| Formula | Space group | Functional | Unit cell volume (hexagonal axes, Z = 3) [Å³] | Volume per atom [Å³] |
|---|---|---|---|---|
| rhombohedral Ru₃Te₂ | No. 155 | PET-OMat-S (machine-learned potential) | 298.2 | 19.88 |